Calculated properties

Q: What does r2SCAN give for ScAl5N5 [P3m1, no. 156]?
A: The formation energy is -1.53 eV per atom.

Task: estimate the r2SCAN result for EuSbO4 [P21/c, no. 14].
Answer: formation energy -2.33 eV per atom